Simulation summary

beta-Mg2P2O7 [#12], O_i defect / r2SCAN with HSE06 band edges / zero-phonon line energy E_ZPL for capture of an electron by the defect with charge -1: 4.51 eV / lattice relaxation energy for electron capture by the -1 charge state: 2.16 eV / average phonon energy for electron capture in charge state -1: 80 meV / lower-bound Huang-Rhys factor for capture of an electron by the defect with charge -1: 26.9 / classical electron capture barrier for charge state -1: 0.64 eV / peak emission energy Eem for electron capture at charge -1 (if radiative): 2.35 eV
delta-VN(311) slab, a half layer of N termination above V / r2SCAN / magnetic moment within the atomic spheres of the uppermost V atoms: 0.34 Bohr magnetons